Task: estimate the r²SCAN result for Ti2ZnIn (P4/mmm).
Answer: ε<sub>1</sub> at 633 nm 2.3 and Im(ε) at 633 nm 19

Q: What does r2SCAN+U give for cubic Ba<sub>2</sub>FeCmO<sub>6</sub> (Fm-3m, no. 225)?
A: The ε<sub>1</sub> at 633 nm is -0.54 and the Im(ε) at 633 nm is 2.8.

Q: What does r²SCAN give for V5MoFe4 (P4/mmm)?
A: The ε<sub>1</sub> at 633 nm is 4.9 and the Im(ε) at 633 nm is 24.

Q: What does r²SCAN give for orthorhombic yttrium gold arsenide (YAuAs<sub>2</sub>) (Cmce, no. 64)?
A: The ε<sub>1</sub> at 633 nm is 9.4 and the Im(ε) at 633 nm is 23.

Task: estimate the r²SCAN result for monoclinic MgAu<sub>7</sub>Ga<sub>2</sub>Bi<sub>2</sub> intermetallic (C2/m, no. 12).
Answer: ε<sub>1</sub> at 633 nm -23 and Im(ε) at 633 nm 17

Q: What does r²SCAN give for orthorhombic ScRu<sub>3</sub>Al<sub>2</sub> intermetallic (Cmmm, no. 65)?
A: The Im(ε) at 633 nm is 11.

Q: What does r²SCAN give for hexagonal CaPd<sub>2</sub>Ag<sub>3</sub> intermetallic (P6/mmm, no. 191)?
A: The ε<sub>1</sub> at 633 nm is -5.4 and the Im(ε) at 633 nm is 9.0.

Task: estimate the r²SCAN result for Zr5Au4In (P4/mmm).
Answer: ε<sub>1</sub> at 633 nm -4.3 and Im(ε) at 633 nm 12

Task: estimate the r²SCAN result for hexagonal Sn (P6<sub>3</sub>/mmc, no. 194).
Answer: ε<sub>1</sub> at 633 nm -45 and Im(ε) at 633 nm 27

Task: estimate the r²SCAN result for triclinic Ta<sub>5</sub>Mo<sub>2</sub> intermetallic (P-1, no. 2).
Answer: ε<sub>1</sub> at 633 nm -2.4 and Im(ε) at 633 nm 21

Q: What does r²SCAN give for RhPt2 (Cmcm)?
A: The ε<sub>1</sub> at 633 nm is -24 and the Im(ε) at 633 nm is 27.

Task: estimate the r²SCAN result for Y3Mg3Pt2Au (P-62m).
Answer: ε<sub>1</sub> at 633 nm -1.9 and Im(ε) at 633 nm 20

Task: estimate the r²SCAN result for cubic Zr<sub>6</sub>CuAu intermetallic (Pm-3, no. 200).
Answer: ε<sub>1</sub> at 633 nm -12 and Im(ε) at 633 nm 25

Task: estimate the r²SCAN result for tetragonal hafnium aluminum silicide (Hf<sub>4</sub>AlSi) (I422, no. 97).
Answer: ε<sub>1</sub> at 633 nm 4.2 and Im(ε) at 633 nm 16

Task: estimate the r²SCAN result for monoclinic BaIrIn intermetallic (C2/m, no. 12).
Answer: ε<sub>1</sub> at 633 nm 1.7 and Im(ε) at 633 nm 11

Q: What does r2SCAN+rVV10 give for orthorhombic Ba<sub>3</sub>In<sub>4</sub>Bi<sub>4</sub> intermetallic (Immm, no. 71)?
A: The ε<sub>1</sub> at 633 nm is 3.5 and the Im(ε) at 633 nm is 20.